{"compound": "In5Ga2Sb3As4", "space_group": "R3m", "system": "-3.6% uniaxial strain along [0001], other dimensions held", "method": "r2SCAN+D3(BJ)", "energy relative to the unstrained cell [meV/atom]": 13.30, "uniaxial stress, positive in tension [GPa]": -4.129}
{"compound": "InNa2K3O4", "space_group": "P21/c, No. 14", "method": "r2SCAN meta-GGA", "distance to the next valence band [eV]": 0.00}
{"compound": "KNiAu3C6N6", "space_group": "P312, No. 149", "method": "r2SCAN meta-GGA", "quadrupole coupling size (Ni) [MHz]": 2.34, "highest NQR line (Ni) [MHz]": 1.17, "field gradient's asymmetry (C)": 0.04, "field gradient Vzz (N) [×10²¹ V/m²]": -6.14, "field gradient's asymmetry (N)": 0.06}
{"compound": "Gd5La3O12", "space_group": "I212121, No. 24", "method": "r2SCAN meta-GGA", "electron effective mass [m_e]": 0.70}